Calculated properties

1. gamma-GeSe [P6_3mc, no. 186], for T = 600 K: r²SCAN+rVV10 frequency at which the normalised accumulated lattice thermal conductivity for 100 nm crystallites reaches 50% 57 1/cm, frequency at which the normalised accumulated lattice thermal conductivity for 100 nm crystallites reaches 90% 107 1/cm
2. orthorhombic LaSeCl [Pnma, no. 62], for T = 300 K: r²SCAN+rVV10 frequency at which the normalised accumulated lattice thermal conductivity for 100 nm crystallites reaches 50% 63 1/cm, frequency at which the normalised accumulated lattice thermal conductivity for 100 nm crystallites reaches 90% 129 1/cm
3. K2Y4Cu4Se9 [C2/m], at 300 K: r2SCAN meta-GGA frequency at which the normalised accumulated lattice thermal conductivity for 100 nm crystallites reaches 50% 42 1/cm, frequency at which the normalised accumulated lattice thermal conductivity for 100 nm crystallites reaches 90% 117 1/cm
4. tetragonal Ba3Fe2O6 [I4/mmm, no. 139], for T = 300 K: r²SCAN+U frequency at which the normalised accumulated lattice thermal conductivity for 100 nm crystallites reaches 50% 73 1/cm, frequency at which the normalised accumulated lattice thermal conductivity for 100 nm crystallites reaches 90% 321 1/cm
5. monoclinic AgMgInSe3 [Cm, no. 8], for T = 300 K: r²SCAN+rVV10 frequency at which the normalised accumulated lattice thermal conductivity for 100 nm crystallites reaches 50% 43 1/cm, frequency at which the normalised accumulated lattice thermal conductivity for 100 nm crystallites reaches 90% 104 1/cm
6. full-Heusler Fe2NbAl [Fm-3m, no. 225], for T = 600 K: r2SCAN meta-GGA frequency at which the normalised accumulated lattice thermal conductivity for 100 nm crystallites reaches 50% 167 1/cm, frequency at which the normalised accumulated lattice thermal conductivity for 100 nm crystallites reaches 90% 283 1/cm
7. PrOI [P4/nmm], at 600 K: r²SCAN+rVV10 frequency at which the normalised accumulated lattice thermal conductivity for 100 nm crystallites reaches 50% 67 1/cm, frequency at which the normalised accumulated lattice thermal conductivity for 100 nm crystallites reaches 90% 389 1/cm
8. monoclinic Gd5As2O10I [C2/m, no. 12], for T = 300 K: r2SCAN meta-GGA frequency at which the normalised accumulated lattice thermal conductivity for 100 nm crystallites reaches 50% 66 1/cm, frequency at which the normalised accumulated lattice thermal conductivity for 100 nm crystallites reaches 90% 362 1/cm
9. trigonal Mg2Al2Se5 [P-3m1, no. 164], for T = 600 K: r²SCAN+rVV10 frequency at which the normalised accumulated lattice thermal conductivity for 100 nm crystallites reaches 50% 73 1/cm, frequency at which the normalised accumulated lattice thermal conductivity for 100 nm crystallites reaches 90% 124 1/cm
10. orthorhombic Ca2FeGaO5 [Pnma, no. 62], for T = 600 K: r²SCAN+U frequency at which the normalised accumulated lattice thermal conductivity for 100 nm crystallites reaches 50% 75 1/cm, frequency at which the normalised accumulated lattice thermal conductivity for 100 nm crystallites reaches 90% 383 1/cm
11. orthorhombic Cs2NaScP2 [Ibam, no. 72], for T = 300 K: r²SCAN+rVV10 frequency at which the normalised accumulated lattice thermal conductivity for 100 nm crystallites reaches 50% 49 1/cm, frequency at which the normalised accumulated lattice thermal conductivity for 100 nm crystallites reaches 90% 178 1/cm
12. trigonal EuGa2Si2O8 [P-3, no. 147], for T = 600 K: r2SCAN meta-GGA frequency at which the normalised accumulated lattice thermal conductivity for 100 nm crystallites reaches 50% 55 1/cm, frequency at which the normalised accumulated lattice thermal conductivity for 100 nm crystallites reaches 90% 273 1/cm